DFT results

formula, space group, functional, result
Cu1 Fe2 O9 Sr3, "P-3m1, trigonal", r²SCAN+U, unit-cell volume 171.3 Å³; number of atoms in the cell 15
Pd3 Se4 V1, "P-43m, cubic", PBEsol, volume of the conventional unit cell (Z = 1) 190.4 Å³
Mg2WO5, Cmcm, r2SCAN, unit-cell volume 382.9 Å³; number of formula units Z 4
ordered Hf0.5Zr0.5O2, "Cmmm, orthorhombic", SCAN+rVV10, volume of the conventional unit cell 150.1 Å³; number of atoms in the cell 12
Ge1 N1 Ti3, "Cmcm, orthorhombic", r2SCAN, conventional cell volume (20 atoms) 267.4 Å³; volume per atom 13.37 Å³
La3 P2, "R-3m, rhombohedral", r2SCAN, unit cell volume (hexagonal axes) 489.4 Å³; number of atoms in the cell 15
Ba1 Hf1 N2 O8, "P-3m1, trigonal", SCAN, unit-cell volume (12 atoms) 158.9 Å³
boron phosphide (BP), "P63/mmc, hexagonal", r²SCAN+rVV10, unit cell volume 70.07 Å³; number of atoms in the cell 4
GaAlBi2, P3m1, PBEsol, unit cell volume (4 atoms) 127.5 Å³; volume per atom 31.88 Å³
Ag3 Au4 Cd2, "C2/m, monoclinic", PBEsol, conventional cell volume (18 atoms) 311.8 Å³
Al3 N2 P1, "I-4m2, tetragonal", HISS, unit cell volume (12 atoms) 155.7 Å³; volume per atom 12.97 Å³
LiLa2In3, P6/mmm, r2SCAN, cell volume V (12 atoms) 334.2 Å³; volume per atom 27.85 Å³
thulium monosulfide (TmS), "Fm-3m, cubic", SOGGA, volume of the unit cell (8 atoms) 159.9 Å³; volume per atom 19.99 Å³
Bi2 O1 Te2, "C2/m, monoclinic", SevenNet-0+D3(BJ) (machine-learned potential), volume of the conventional unit cell (Z = 4) 542.5 Å³
Ni3 O11 P3, "P21/c, monoclinic", r²SCAN+U, unit cell volume (Z = 4) 782.7 Å³
ordered TaGe0.25Sn0.75, "P-43m, cubic", r2SCAN, unit cell volume 234.0 Å³; number of atoms in the cell 8